Calculated properties

When Ba<sub>2</sub>MnPdO<sub>6</sub> (barium manganese palladium oxide) (R-3m, no. 166) is calculated with r2SCAN+U, the Weiss constant θ is -17 K.
We ran r2SCAN+U on CsBaCr3F12 (C2/c) and found that its Weiss constant θ is -11 K.
We ran r2SCAN+rVV10 on AuSb<sub>2</sub>H<sub>4</sub>F<sub>16</sub> (P-1, no. 2) and found that its Weiss constant θ is -1.3 K.
When Y<sub>2</sub>RuSi<sub>2</sub> (yttrium ruthenium silicide) (C2/m, no. 12) is calculated with r2SCAN, the Weiss constant θ is 80 K.